When hexagonal Rb2Se2 (P-62m) is calculated with r2SCAN and r2SCAN+rVV10 (remark: signs depend on the cell's orientation), the Pockels coefficient r11 is -0.41 pm/V.

When orthorhombic Ca2SrSe3 (Immm) is calculated with MACE-MPA-0 (machine-learned potential), the volume per atom is 28.2 Å³/atom.

We ran r2SCAN+U on tetragonal CrMnCoO4 (P4122) and found that its rms vibrational amplitude of cobalt along a single axis at T = 298 K is 0.055 Å, its rms vibrational amplitude of manganese along a single axis at T = 298 K is 0.071 Å, its rms vibrational amplitude of chromium along a single axis at T = 298 K is 0.059 Å and its rms vibrational amplitude of oxygen along a single axis at T = 298 K is 0.069 Å.

We ran r2SCAN on hexagonal Ga2Au3Pd3 (P-62m) and found that its G is 30.4 GPa, its Young's modulus of elasticity is 85.7 GPa, its transverse contraction ratio is 0.41, its density is 13.8 g/cm³, its bulk modulus (K) is 152 GPa and its universal anisotropy factor A_U is 1.1.

When Sr2HfTiO6 (P4/mmm) (at 7.5 GPa) is calculated with PBEsol, the volume per atom is 12.3 Å³/atom.

When monoclinic Ba3La2C5O15F2 (C2/m) is calculated with r2SCAN, the pressure derivative of the band gap is 53.2 meV/GPa, the computed hydrostatic deformation potential of the gap (dE_g/dlnV) is -3.81 eV, the computed direct band gap deformation potential ∂E_g,dir/∂ln V is -3.96 eV and the bulk modulus (K) is 71.6 GPa.

We ran r2SCAN+rVV10 on tetragonal TaO2(100) on tetragonal WSi2(101) and found that its work per unit area to separate the interface into two free surfaces is 1.49 J/m^2, its minimum distance across the interface d_min is 1.70 Å and its contact potential difference Φ(TaO2) − Φ(WSi2) is -0.71 eV.

We ran r2SCAN and r2SCAN+rVV10 on hexagonal Sn2CaP2 (P63/mmc) (remark: has imaginary modes) and found that its low-frequency dielectric constant is 12.8.

We ran HSE06+D3(BJ) on HfTi3N4Br4 (Pm) and found that its formation energy per atom is -1.68 eV atom⁻¹.

We ran r2SCAN+rVV10 on Pna21 BiInO3(100) on F-43m CdTe(110) and found that its work per unit area to separate the interface into two free surfaces is 0.459 J/m^2, its minimum distance across the interface d_min is 2.21 Å and its interface dipole potential step ΔV is -0.356 eV.

When PtAsS4 (C2/m) is calculated with r2SCAN+rVV10, the ε_2 at 3 eV excluding the intraband (Drude) term is 13 and the ε_2 at 5 eV excluding the intraband (Drude) term is 11.

When rhombohedral La2TeF4 (R-3m) is calculated with r2SCAN, the ω_max is 421 cm⁻¹, the highest zone-center longitudinal optical phonon frequency is 421 cm⁻¹, the phonon band centre is 196 cm⁻¹, the T_D derived from the average phonon frequency is 377 K, the maximum phonon gap is 0 cm⁻¹ and the zero-point energy (ZPE) is 36.5 meV atom⁻¹.

When rhombohedral Au3Sr2Ge (R-3m) (-1.5% equibiaxial strain in (0001)) is calculated with SCAN, the density of states within about 0.2 eV of the Fermi energy is 0.397 states/eV per atom.

We ran r2SCAN on hexagonal InZrPd2 (P63/mmc) and found that its DOS at the Fermi level is 0.61 per eV per atom.

We ran r2SCAN on rhombohedral Ga3KCs2F12 (R-3m) and found that its K quadrupolar coupling constant C_Q (absolute value) is 2.61 MHz, its highest zero-field quadrupole resonance frequency of the K nuclei is 1.31 MHz, its Ga-site V_zz is -9.48 ×10²¹ V/m², its EFG asymmetry parameter η at the Ga site is 0.03, its Ga quadrupolar coupling constant C_Q (absolute value) is 39.2 MHz and its highest zero-field quadrupole resonance frequency of the Ga nuclei is 19.6 MHz.

When the Al 2p core level of cubic ordered Ga0.75Al0.25P (P-43m) (reference: aluminium, in space group 225) is calculated with r2SCAN, the BE relative to the VBM is 72.54 eV, the BE shift is -0.16 eV, the initial-state contribution to the core-level shift is -0.93 eV and the screening contribution to ΔE_B is 0.76 eV.

We ran r2SCAN on tetragonal Bi2YO4Cl (P4/mmm) (T = 300 K) and found that its heat-carrier mean free path (median) is 28 nm, its κ-weighted median phonon speed is 2.3 km s⁻¹ and its median τ_ph (heat carriers) is 13 ps.

When Mg5Cu4 (C2/m) is calculated with r2SCAN, the width of the hyperbolic region is 0.00 eV and the average imaginary part of the interband relative permittivity (800–2500 nm) is 23.

When monoclinic TaTmSr2O6 (P21/c) is calculated with r2SCAN, the low-frequency dielectric constant is 26.2.

When electrons in monoclinic InHgCuTe3 (Cm) is calculated with r2SCAN+SOC (remark: The undoped crystal's own electrons and holes change the coefficient by 10 μV/K or more up to 10¹⁸ per cm³ at 300 K, up to 10¹⁸ at 600 K and up to 10¹⁹ at 900 K, and the second set's often at heavier doping and lower temperature too. Those values hang on the gap, and on giving electrons and holes the same relaxation time. r2SCAN usually makes a gap too narrow. HSE06 gives these bands a gap of 0.34 eV), the 900 K Seebeck coefficient when doped to 1e+18 carriers per cubic centimeter is -82 μV K⁻¹, the 900 K Seebeck coefficient when doped to 1e+19 carriers per cubic centimeter is -124 μV K⁻¹ and the 900 K Seebeck coefficient when doped to 1e+20 carriers per cubic centimeter is -150 μV K⁻¹.

When cubic RhPtFeGe (F-43m) is calculated with PBEsol+DMFT, the maximum PM-phase persistent d-shell moment is 2.682 Bohr magnetons and the largest instantaneous d-shell moment m_inst is 2.824 Bohr magnetons.

We ran r2SCAN on tetragonal AgPt4Pd4 (I4/mmm) and found that its Pd-site V_zz is 3.06 ×10²¹ V/m², its EFG asymmetry parameter η at the Pd site is 0.67, its Pd quadrupolar coupling constant C_Q (absolute value) is 48.8 MHz, its highest zero-field quadrupole resonance frequency of the Pd nuclei is 13.6 MHz and its EFG asymmetry parameter η at the Ag site is 0.00.

When MgGa2Te4 (I-4) is calculated with HSEsol (remark: without LO-TO splitting), the highest-frequency Γ mode without LO–TO splitting is 257 cm⁻¹.

When Tl2Sc2SnS6 (C2/m) is calculated with r2SCAN+rVV10, the effective hole mass along a direction tilted 3° from the normal to the a–b plane is 0.26 m₀, the valence-band hole effective mass at an angle of 3° to a is 1.0 m₀ and the effective mass of holes in the b direction is 3.1 m₀.